Computed values

- Ce4N2Te3 (space group C2/m): r²SCAN+rVV10 hull distance 21 meV per atom, cohesive energy per atom 5.63 eV atom⁻¹, N(EF) 0.66 per eV per atom, bare electronic specific heat coefficient γ 14.04 mJ/(mol K²), mass density 6.60 g cm⁻³, spin-orbit-corrected formation energy per atom -1.795 eV atom⁻¹